{"formula": "monoclinic zirconium(IV) oxide", "sg": "P2₁/c", "case": "pair made of carbon at the oxygen position and titanium at the zirconium position", "xc": "hybrid DFT (HSE06)", "metastable double donor level (+2/+1) above Ev [eV]": 3.40, "metastable double donor level (+2/+1) below Ec [eV]": 1.81, "metastable donor level (+1/0) above Ev [eV]": 3.16, "metastable donor level (+1/0) below Ec [eV]": 2.05, "metastable acceptor level (0/-1) above Ev [eV]": 3.40, "metastable acceptor level (0/-1) below Ec [eV]": 1.81}
{"formula": "rutile tin(IV) oxide", "sg": "P4₂/mnm", "case": "nitrogen at the oxygen position", "xc": "PBE0", "metastable triple donor level (+3/+2) above Ev [eV]": 1.13, "metastable double donor level (+2/+1) above Ev [eV]": 1.40, "metastable donor level (+1/0) above Ev [eV]": 0.70}